compound & symmetry & experiment & method & result \\
\hline
La3Ti2N5I2 & I4/mmm & - & r2SCAN & mass per unit volume 5.84 g cm⁻³; decomposition energy ΔEd (compound minus competing phases) -100 meV/atom; E_coh 5.81 eV/atom \\
PbNi3O6 & Cmcm & - & r2SCAN+rVV10 & mass per unit volume 6.60 g cm⁻³; E_coh 4.59 eV/atom \\
LiI & Fm-3m & density 4.08 g/cm³ (theoretical density), cohesive energy 129.7 kcal/mol (298 K) & r2SCAN+rVV10 & mass per unit volume 4.19 g cm⁻³; E_coh 2.90 eV/atom \\
Ra3BiO3Br3 & P2_1/m & - & r2SCAN+rVV10 & mass per unit volume 6.64 g cm⁻³; decomposition energy ΔEd (compound minus competing phases) 34 meV/atom; E_coh 4.43 eV/atom \\
Pd4ZnAl3 & P4/mmm & - & r2SCAN & mass per unit volume 8.40 g cm⁻³; decomposition energy ΔEd (compound minus competing phases) 19 meV/atom; E_coh 4.41 eV/atom; density of states at the Fermi level 0.32 per eV per atom \\
PdPt2H2 & P-3m1 & - & r2SCAN & mass per unit volume 15.43 g cm⁻³; E_coh 3.98 eV/atom; density of states at the Fermi level 0.342 per eV per atom \\
La3RuI3 & P2_1/m & - & HSE06+D3 & mass per unit volume 6.23 g cm⁻³; decomposition energy ΔEd (compound minus competing phases) -41 meV/atom \\
AgZr2Se4 & P2/m & - & r2SCAN+rVV10 & mass per unit volume 6.11 g cm⁻³; E_coh 4.96 eV/atom; density of states at the Fermi level 0.39 per eV per atom \\
InAlSnCl6 & Pna2_1 & - & r2SCAN & mass per unit volume 2.13 g cm⁻³; decomposition energy ΔEd (compound minus competing phases) 36 meV/atom; E_coh 3.29 eV/atom \\
MgCrO4 & Cmcm & - & r2SCAN & mass per unit volume 3.22 g cm⁻³; decomposition energy ΔEd (compound minus competing phases) -82 meV/atom; E_coh 5.04 eV/atom \\
AuAg2Sn & P-6m2 & - & PBEsol & mass per unit volume 11.73 g cm⁻³; average nearest-neighbor distance 2.873 Å; a-axis lattice constant 3.067 Å; unit cell dimension c 9.236 Å; average distance from the Sn site to its 12 nearest neighbors 3.027 Å \\
Y2Ru2O7 & Fd-3m & - & r2SCAN & mass per unit volume 6.25 g cm⁻³; decomposition energy ΔEd (compound minus competing phases) -19 meV/atom; E_coh 6.16 eV/atom \\
ZrZnGa & P4/nmm & - & r2SCAN & mass per unit volume 7.25 g cm⁻³; decomposition energy ΔEd (compound minus competing phases) 37 meV/atom; E_coh 3.86 eV/atom; density of states at the Fermi level 0.39 per eV per atom \\
(BrCl)2(BrF3) & Cm & - & r2SCAN+rVV10 & mass per unit volume 3.27 g cm⁻³; E_coh 1.72 eV/atom \\
Li2Ni12P7 & P-6 & - & r2SCAN & mass per unit volume 6.39 g cm⁻³; decomposition energy ΔEd (compound minus competing phases) -16 meV/atom; E_coh 4.55 eV/atom; density of states at the Fermi level 0.52 per eV per atom \\
AlHSe & P3m1 & - & r2SCAN+rVV10 & mass per unit volume 2.80 g cm⁻³; decomposition energy ΔEd (compound minus competing phases) 52 meV/atom; E_coh 3.46 eV/atom \\
RbTl2VO4 & Imm2 & - & r2SCAN+rVV10 & mass per unit volume 6.31 g cm⁻³; decomposition energy ΔEd (compound minus competing phases) 21 meV/atom; E_coh 4.63 eV/atom \\
TiNbC2 & P4/mmm & - & r2SCAN & mass per unit volume 6.37 g cm⁻³; decomposition energy ΔEd (compound minus competing phases) 0 meV/atom; E_coh 7.43 eV/atom; density of states at the Fermi level 0.30 per eV per atom \\
Li5Sc6Mg2Al5 & P4/mmm & - & PBEsol & mass per unit volume 2.29 g cm⁻³; density of states at the Fermi level 0.54 per eV per atom \\
K5Tl3Gd2O10 & R-3m & - & r2SCAN & mass per unit volume 6.62 g cm⁻³; decomposition energy ΔEd (compound minus competing phases) 2 meV/atom; E_coh 4.22 eV/atom \\
BaGaSi & P6/mmm & - & r2SCAN & mass per unit volume 4.80 g cm⁻³; decomposition energy ΔEd (compound minus competing phases) 78 meV/atom; E_coh 3.66 eV/atom; density of states at the Fermi level 0.58 per eV per atom \\
NaNbCl6 & R3 & - & r2SCAN+rVV10 & mass per unit volume 2.59 g cm⁻³; E_coh 3.68 eV/atom \\
Zr3Ir & I-42m & - & r2SCAN & mass per unit volume 9.30 g cm⁻³; E_coh 6.62 eV/atom; density of states at the Fermi level 1.00 per eV per atom \\
SrAg6O8 & C2/m & - & r2SCAN & mass per unit volume 6.38 g cm⁻³; decomposition energy ΔEd (compound minus competing phases) 90 meV/atom; E_coh 3.29 eV/atom; density of states at the Fermi level 0.38 per eV per atom \\